Computed values

With DD-PBE0, we obtain for Sc2GeO4 (Fd-3m) (at 8 GPa) a computed band gap of 3.02 eV.
With r²SCAN with HSE06 band edges, we obtain for the point defect V_P in RuAsP (Pmn2₁, no. 31) a transition level above valence band (-1/-2) of 0.95 eV and a transition level below conduction band (-1/-2) of 0.05 eV.
With r²SCAN + spin-orbit coupling, we obtain for Ca₃Zr₂SnN₆ (C2/m, no. 12) a r2SCAN gap with the coupling of 1.39 eV.
With r2SCAN, we obtain for MgAg₄Zn₄ (I4/mmm, no. 139) a states at the Fermi level per eV per atom of its element (Ag 4d) of 0.028 and a states at the Fermi level per eV per atom of its element (Zn 3d) of 0.005.
Calculations on the point defect As_Si in a-O₀.₆₆₆₇Zr₀.₁₆₆₇Si₀.₁₆₆₇ (site-averaged) with HSE06 (remark: this method failed its lab check; a learned potential made the glass) yield an effective correlation energy U (charge 0) of -1.81 eV.
Calculations on Tl₂SnCl₆ (thallium hexachlorostannate) (Fm-3m, no. 225) (-1.5% (001) biaxial strain) with HSE06@PBE yield a computed band gap of 3.32 eV.
With PBEsol, we obtain for Co₂GaGe (Fm-3m, no. 225) a mean spin polarisation of a current that phonons alone scatter of 5 %, a largest spin polarisation along any direction of a current that phonons alone scatter of 5 %, a size of the mean spin polarisation of a current that phonons alone scatter of 5 % and a phonon-limited resistivity at 300 K along the best direction of 12.17 μΩ cm.
With r2SCAN, we obtain for Ba₂SrIn₂O₆ (I4/mmm, no. 139) a mean Bader basin volume (Ba) of 24.2 Å³, a mean Bader basin volume (Sr) of 16.2 Å³, a mean Bader basin volume (In) of 13.0 Å³ and a mean Bader basin volume (O) of 15.3 Å³.
Calculations on Rb₂Li₂PaSe₄ (C2/m, no. 12) with r²SCAN+rVV10 yield a field gradient Vzz (Rb) of -2.00 ×10²¹ V/m², a field gradient's asymmetry (Rb) of 0.04, a quadrupole coupling size (Rb) of 6.46 MHz, a highest NQR line (Rb) of 3.23 MHz, a field gradient Vzz (Li) of -0.042 ×10²¹ V/m² and a field gradient's asymmetry (Li) of 0.63.
With r2SCAN, we obtain for Rb₂CaThO₄ (P2/m, no. 10) a nearest neighbours (Th–O) of 2.28 Å, a nearest neighbours (Ca–O) of 2.43 Å and a nearest neighbours (Rb–O) of 2.88 Å.
With r²SCAN+rVV10, we obtain for a MgCd₃Se₄(210) slab (P-43m, no. 215) a surface energy of 0.61 J/m2.
Calculations on Ca₂MgTeO₆ (C2/m, no. 12) with r2SCAN yield an elastic constant (C11) of 252 GPa, an elastic constant (C12) of 70.1 GPa, an elastic constant (C13) of 96.2 GPa, an elastic constant (C22) of 260 GPa, an elastic constant (C23) of 77.1 GPa and an elastic constant (C33) of 263 GPa.
Calculations on Ni5SbTe2 (I4/mmm) (at 8 GPa) with r²SCAN+rVV10 yield a lowest optical phonon at the zone centre (negative if imaginary) of 82.06 cm⁻¹.
With r2SCAN, we obtain for ErVGe (P4/nmm, no. 129) a bulk modulus of 109 GPa.
With r2SCAN, we obtain for Sr2NiAuP2 (P-6m2) a reflectance (450 nm) of 30 %, a reflectance (550 nm) of 38 %, a reflectance (633 nm) of 34 % and a reflectance (650 nm) of 34 %.
Calculations on the point defect Cl_O in BiO₂ (dibismuth tetroxide) (C2/c, no. 15) (8f site at (0.18, 0.44, 0.66)) with r²SCAN with HSE06 band edges (remark: further charges may be stable) yield a transition level above valence band (+1/-1) of 2.14 eV.
With r2SCAN, we obtain for tetragonal spinel lithium zinc niobate (300 K) a frequency below which heat is carried in 100 nm grains (50%) of 63 cm-1 and a frequency below which heat is carried in 100 nm grains (90%) of 134 cm-1.
Calculations on SrRuF5 (C2/c) with r2SCAN yield a Curie Weiss temperature of -4.9 K.
With LDA, we obtain for an isolated sheet of ZrSnSe₄ a computed band gap of 0.00 eV.
Calculations on the point defect Oᵢ (q = 0) in zinc-blende aluminium arsenide (supercell size: 32 atoms, chemical potential limit: Al-rich) with SCAN (remark: doubtful: it includes the strain energy of another functional's geometry) yield a defect formation energy of -1.71 eV.
With optPBE-vdW, we obtain for cubic BaFeO3 (Pm-3m) a density of states within about 0.2 eV of the Fermi level of 0.250 states/eV per atom, a spin polarisation near the Fermi level of -21.90 % and a largest spin moment on one atom of 2.847 μB.
With r²SCAN+rVV10, we obtain for Sr₂YbS₃ (P-3m1, no. 164) a computed band gap of 0.00 eV.
Calculations on holes in ZnSnSbAs (Cc, no. 9) with HSE06 + spin-orbit coupling yield a Seebeck coefficient at 300 K (doping 1e+18 per cm³) of 322 μV/K, a Seebeck coefficient at 300 K (doping 1e+19 per cm³) of 156 μV/K and a Seebeck coefficient at 300 K (doping 1e+20 per cm³) of 69 μV/K.
Calculations on Pt7SnSi2 (I4/mmm) with HSE06 yield a computed band gap of 0.00 eV.
With r²SCAN + spin-orbit coupling, we obtain for Zr2Fe3Ir (R-3m) an orbital moments (spins along a, Fe) of 0.084 μB.
Calculations on Ag₄OF₂ (C2/m, no. 12) with r2SCAN yield a nearest neighbours (Ag–O) of 2.25 Å and a nearest neighbours (Ag–F) of 2.32 Å.
Calculations on NiCr₃O₆ (R3, no. 146) with r²SCAN+U yield a hole mass (in the ab plane) of 17 m_e and a hole mass (along c) of 14 m_e.
With r²SCAN+rVV10, we obtain for Ba2PdGe (R3m) a computed band gap of 0.00 eV.
With r2SCAN, we obtain for NbGe (P2₁3, no. 198) a net moment of 0.00 μB/atom.
With EV93, we obtain for SrSc₂S₄ (I422, no. 97) a computed smallest direct gap of 2.097 eV.
With r²SCAN+rVV10, we obtain for C₂₁H₁₀BrClMnNO₄ (P-1, no. 2) a field gradient Vzz (Cl) of 34.5 ×10²¹ V/m², a field gradient's asymmetry (Cl) of 0.15, a quadrupole coupling size (Cl) of 68.2 MHz and a highest NQR line (Cl) of 34.2 MHz.
Calculations on Mo4Cr3WMn4In4 (P-43m) with PBEsol yield a density of 10.02 g/cm³, a mean distance to the nearest neighbour of 2.640 Å, a lattice constant a of 6.149 Å and a mean distance from the In site to its 14 nearest neighbours of 2.839 Å.